First-principles data

r2SCAN+rVV10 run on amorphous Hf-Ta-O (cation ratio Hf:Ta = 62:38) (remark: a learned potential made the glass) finished: harmonic cV at 100 K = 0.119 J/g·K, harmonic cV at 150 K = 0.175 J/g·K, harmonic cV at 200 K = 0.219 J/g·K, harmonic cV at 250 K = 0.252 J/g·K, harmonic cV at 300 K = 0.277 J/g·K, harmonic cV at 400 K = 0.310 J/g·K
DFT-PBEsol run on MgGaInO4 (R3m, rhombohedral), +0.8% biaxial strain in the (0001) plane finished: ΔE vs. the undeformed cell = 1.166 meV/atom, mean in-plane normal stress in the tension-positive convention = 2.155 GPa
DFT (r2SCAN) run on YZrPtPd (F-43m) finished: density of states within about 0.2 eV of the Fermi energy = 0.765 states/eV per atom, average vF = 4.577 10⁵ m/s
RS-DDH run on HfTiMo2O10 (P-1), +0.8% uniaxial strain along [001] finished: theoretical Eg = 4.4 eV